DFT results

Within r2SCAN, Ni4Cu2Al (P21/m) is found to have a mean Bader basin volume (Ni) of 12.0 Å³, a mean Bader basin volume (Cu) of 11.8 Å³ and a mean Bader basin volume (Al) of 5.4 Å³. Within r2SCAN, Y2IrPt3Si4 (P-4m2) is found to have an electrons per atom (filled shells, Y 4d) of 2.2, a band centre from the Fermi level (filled shells, Y 4d) of -3.05 eV, an electrons per atom (filled shells, Ir 5d) of 8.1, a band centre from the Fermi level (filled shells, Ir 5d) of -3.70 eV, an electrons per atom (filled shells, Pt 5d) of 8.9 and a band centre from the Fermi level (filled shells, Pt 5d) of -4.93 eV. Within r²SCAN+U, LiW6CCl18 (P1) is found to have a mean Bader basin volume (Li) of 4.2 Å³, a mean Bader basin volume (W) of 13.0 Å³, a mean Bader basin volume (C) of 11.3 Å³ and a mean Bader basin volume (Cl) of 28.2 Å³. Ta on Al's site in YAG (Y3Al5O12) (Ia-3d) (site 16a at 0 0 0, in the growth that favours it most) was studied in r²SCAN with HSE06 band edges, where its formation energy with Fermi level at valence band top (charge +2) equals -7.22 eV, its formation energy with Fermi level at valence band top (charge +1) equals -2.51 eV, its formation energy with Fermi level at valence band top (charge 0) equals 2.98 eV, its formation energy with Fermi level at valence band top (charge -1) equals 8.73 eV and its formation energy with Fermi level at valence band top (charge -2) equals 15.05 eV. Within r²SCAN+rVV10, Y2Cu3As4 (P4/nmm) is found to have a formation energy of -0.84 eV per atom. Within r2SCAN, TiPtSi2 (Pmn21) is found to have a density of states within about 0.4 eV of the Fermi level of 0.430 states/eV per atom. Within r2SCAN, La2Co (Pnma) is found to have an absorption of a small sphere in water (400 to 700 nm) of 12 μm²/μm³ and an absorption of a small sphere in water (700 to 1350 nm) of 4.6 μm²/μm³. Within r²SCAN+rVV10 with HSE06 band edges, GeSe/PbI2 bilayer (remark: this method failed a lab check: barrier for holes) is found to have a hole barrier from the lower sheet into the upper of -1.807 eV. Within r2SCAN, BaSrAl4O8 (Imm2) is found to have a static dielectric constant of 9.8. Within r2SCAN, Sr2CoZnN (P4/mmm) is found to have a field gradient Vzz (Sr) of -11.2 ×10²¹ V/m², a field gradient's asymmetry (Sr) of 0.38, a quadrupole coupling size (Sr) of 82.4 MHz, a highest NQR line (Sr) of 13.6 MHz, a field gradient Vzz (Co) of 0.01 ×10²¹ V/m² and a field gradient Vzz (Zn) of -2.25 ×10²¹ V/m². Within r2SCAN, Ca4ScTa3N8 (R-3m) is found to have an interband ε2 (0.5 eV) of 2.3, an interband ε2 (0.75 eV) of 7.3, an interband ε2 (1 eV) of 2.2, an interband ε2 (1.25 eV) of 1.3, an interband ε2 (1.5 eV) of 0.65 and an interband ε2 (2 eV) of 0.43. Within LDA, YTa15Se8 (I4mm) is found to have a density of states within about 0.4 eV of the Fermi level of 0.581 states/eV per atom.